Simulation summary

Compound	Symmetry	Functional	Result
CaPt<sub>3</sub>P	#99	r2SCAN	unscreened free-electron (Drude) plasma energy 4.97 eV; minimum unscreened plasma energy over polarizations 4.26 eV; lowest volume plasmon energy E<sub>p</sub> 14.53 eV; Q<sub>LSP</sub> (−ε′/ε″) at 633 nm 0.43; percentage of solar radiation absorbed by an opaque slab 40 %; daylight transmittance of a 10 nm film 24 %
La4Pd5Pt2	P2/m	r2SCAN	unscreened free-electron (Drude) plasma energy 2.86 eV; minimum unscreened plasma energy over polarizations 2.64 eV; lowest volume plasmon energy E<sub>p</sub> 10.71 eV; percentage of solar radiation absorbed by an opaque slab 50 %; daylight transmittance of a 10 nm film 29 %; spectral extent of optical hyperbolicity 0.00 eV